Computed values

We ran DFT-r2SCAN on barium hexafluorostannate in No. 225 (biaxial ε$_{∥}$ = -0.8%, (001) plane) and found that its calculated density is 3.289 g cm⁻³, its average nearest-neighbor distance ⟨d$_{NN}$⟩ is 2.042 angstrom, its min. Ba–1NN distance is 2.557 angstrom, its d$_{max}$ from Ba to its first coordination shell is 2.594 angstrom and its ε$_{⊥}$ (normal to the (001) plane) is 0.140 %.

We ran DFT-r2SCAN on CeThO$_{4}$ in No. 59 and found that its calculated density is 8.60 g cm⁻³, its energy above the lowest-energy combination of other phases is 7 meV atom⁻¹ and its E$_{coh}$ is 7.49 eV/atom.